* MnZrTe₃ (space group P2₁/m): r2SCAN+rVV10 C_V at 50 K 53.5 J/(mol K), C_V at 100 K 96.0 J/(mol K), C_V at 200 K 116.5 J/(mol K), C_V at 298 K 121.0 J/(mol K), C_V at 600 K 123.5 J/(mol K), C_V at 1000 K 124.5 J/(mol K)
* LiMnO(PO₄) (space group P-1): r2SCAN+U C_V at 50 K 12.0 J/(mol K), C_V at 100 K 43.2 J/(mol K), C_V at 200 K 97.6 J/(mol K), C_V at 298 K 131.2 J/(mol K), C_V at 600 K 174.4 J/(mol K), C_V at 1000 K 189.6 J/(mol K)
* iron oxyfluoride (FeOF) (space group P4₂/m): r2SCAN+U C_V at 50 K 6.0 J/(mol K), C_V at 100 K 23.1 J/(mol K), C_V at 200 K 47.7 J/(mol K), C_V at 298 K 59.4 J/(mol K), C_V at 600 K 70.2 J/(mol K), C_V at 1000 K 73.2 J/(mol K)
* sodium tricyanomelaminate trihydrate (C₆H₆N₉Na₃O₃) (space group P-62c): r2SCAN+rVV10 C_V at 50 K 68 J/(mol K), C_V at 100 K 170 J/(mol K), C_V at 200 K 292 J/(mol K), C_V at 298 K 364 J/(mol K), C_V at 600 K 494 J/(mol K), C_V at 1000 K 570 J/(mol K)
* CaPdVO5 (space group P-1): DFT-r2SCAN C_V at 50 K 24.0 J/(mol K), C_V at 100 K 68.8 J/(mol K), C_V at 200 K 123.2 J/(mol K), C_V at 298 K 151.2 J/(mol K), C_V at 600 K 183.2 J/(mol K), C_V at 1000 K 193.6 J/(mol K)
* zirconium(IV) nitride (Zr₃N₄) (space group R-3m): DFT-r2SCAN C_V at 50 K 20.3 J/(mol K), C_V at 100 K 54.6 J/(mol K), C_V at 200 K 103.6 J/(mol K), C_V at 298 K 130.9 J/(mol K), C_V at 600 K 161.0 J/(mol K), C_V at 1000 K 169.4 J/(mol K)
* Ga₄Cr₂O₉ (space group P-3c1): r2SCAN+U C_V at 50 K 20 J/(mol K), C_V at 100 K 82 J/(mol K), C_V at 200 K 202 J/(mol K), C_V at 298 K 272 J/(mol K), C_V at 600 K 344 J/(mol K), C_V at 1000 K 363 J/(mol K)
* LaY₇O₁₂ (space group I2₁2₁2₁): DFT-r2SCAN C_V at 50 K 50 J/(mol K), C_V at 100 K 164 J/(mol K), C_V at 200 K 332 J/(mol K), C_V at 298 K 406 J/(mol K), C_V at 600 K 472 J/(mol K), C_V at 1000 K 490 J/(mol K)
* Ga₂TeS₂ (space group I4₁md): r2SCAN+rVV10 C_V at 50 K 37.5 J/(mol K), C_V at 100 K 69.0 J/(mol K), C_V at 200 K 102.0 J/(mol K), C_V at 298 K 113.5 J/(mol K), C_V at 600 K 121.5 J/(mol K), C_V at 1000 K 123.5 J/(mol K)
* NiMnP₂O₇ (space group C2): r2SCAN+U C_V at 50 K 26 J/(mol K), C_V at 100 K 74 J/(mol K), C_V at 200 K 141 J/(mol K), C_V at 298 K 180 J/(mol K), C_V at 600 K 238 J/(mol K), C_V at 1000 K 260 J/(mol K)
* Rb₂CuRhCl₆ (space group Fm-3m): DFT-r2SCAN C_V at 50 K 108 J/(mol K), C_V at 100 K 183 J/(mol K), C_V at 200 K 228 J/(mol K), C_V at 298 K 239 J/(mol K), C_V at 600 K 247 J/(mol K), C_V at 1000 K 248 J/(mol K)
* CsZr₂(AsO₄)₃ (space group R-3c): DFT-r2SCAN C_V at 50 K 76 J/(mol K), C_V at 100 K 162 J/(mol K), C_V at 200 K 274 J/(mol K), C_V at 298 K 333 J/(mol K), C_V at 600 K 407 J/(mol K), C_V at 1000 K 432 J/(mol K)
* SnTe (space group R3m): r2SCAN+rVV10 C_V at 50 K 32.8 J/(mol K), C_V at 100 K 44.6 J/(mol K), C_V at 200 K 48.4 J/(mol K), C_V at 298 K 49.2 J/(mol K), C_V at 600 K 49.8 J/(mol K), C_V at 1000 K 49.8 J/(mol K); vs measured: SnTe (Fm-3m): heat capacity = 12.422 cal/(mol K) (298 K)
* YbBi2O4Cl (space group P4/mmm): DFT-r2SCAN C_V at 50 K 47.2 J/(mol K), C_V at 100 K 92.8 J/(mol K), C_V at 200 K 145.6 J/(mol K), C_V at 298 K 169.6 J/(mol K), C_V at 600 K 191.2 J/(mol K), C_V at 1000 K 196.0 J/(mol K)
* L12 Ni3Sn (space group Pm-3m): DFT-r2SCAN C_V at 50 K 21.6 J/(mol K), C_V at 100 K 60.0 J/(mol K), C_V at 200 K 86.8 J/(mol K), C_V at 298 K 93.6 J/(mol K), C_V at 600 K 98.0 J/(mol K), C_V at 1000 K 99.2 J/(mol K); vs measured: Ni3Sn (P63/mmc): heat capacity = 23.821 cal/(mol K) (298 K)
* Zn₄TeSe₃ (space group P-43m): r2SCAN+rVV10 C_V at 50 K 69.6 J/(mol K), C_V at 100 K 136.0 J/(mol K), C_V at 200 K 179.2 J/(mol K), C_V at 298 K 189.6 J/(mol K), C_V at 600 K 196.8 J/(mol K), C_V at 1000 K 198.4 J/(mol K)
* C5A3 (pentacalcium trialuminate) (Ca5Al6O14): DFT-r2SCAN C_V at 50 K 48 J/(mol K), C_V at 100 K 160 J/(mol K), C_V at 200 K 338 J/(mol K), C_V at 298 K 440 J/(mol K), C_V at 600 K 562 J/(mol K), C_V at 1000 K 600 J/(mol K)
* Mg₃Fe₂O₇ (space group Cmc2₁): r2SCAN+U C_V at 50 K 17 J/(mol K), C_V at 100 K 70 J/(mol K), C_V at 200 K 172 J/(mol K), C_V at 298 K 226 J/(mol K), C_V at 600 K 277 J/(mol K), C_V at 1000 K 292 J/(mol K)
* La₃OsO₇ (space group Cmcm): DFT-r2SCAN C_V at 50 K 48 J/(mol K), C_V at 100 K 108 J/(mol K), C_V at 200 K 188 J/(mol K), C_V at 298 K 226 J/(mol K), C_V at 600 K 260 J/(mol K), C_V at 1000 K 268 J/(mol K)
* tin tetrafluoride (SnF₄) (space group I4/mmm): r2SCAN+rVV10 C_V at 50 K 22.0 J/(mol K), C_V at 100 K 55.5 J/(mol K), C_V at 200 K 87.5 J/(mol K), C_V at 298 K 102.5 J/(mol K), C_V at 600 K 118.0 J/(mol K), C_V at 1000 K 122.0 J/(mol K)
* BaAl4As2O12 (space group I4/m): DFT-r2SCAN C_V at 50 K 25 J/(mol K), C_V at 100 K 80 J/(mol K), C_V at 200 K 218 J/(mol K), C_V at 298 K 314 J/(mol K), C_V at 600 K 422 J/(mol K), C_V at 1000 K 454 J/(mol K)
* W7Mo (space group Im-3m): DFT-r2SCAN C_V at 50 K 44.8 J/(mol K), C_V at 100 K 125.6 J/(mol K), C_V at 200 K 176.0 J/(mol K), C_V at 298 K 188.8 J/(mol K), C_V at 600 K 196.8 J/(mol K), C_V at 1000 K 198.4 J/(mol K)
* Cs4KLiGa2F12 (space group R-3m): DFT-r2SCAN C_V at 50 K 150 J/(mol K), C_V at 100 K 266 J/(mol K), C_V at 200 K 390 J/(mol K), C_V at 298 K 440 J/(mol K), C_V at 600 K 482 J/(mol K), C_V at 1000 K 492 J/(mol K)
* Fe2TaTe3 (space group P21/m): r2SCAN+rVV10 C_V at 50 K 55.8 J/(mol K), C_V at 100 K 105.0 J/(mol K), C_V at 200 K 135.0 J/(mol K), C_V at 298 K 142.8 J/(mol K), C_V at 600 K 147.6 J/(mol K), C_V at 1000 K 148.8 J/(mol K)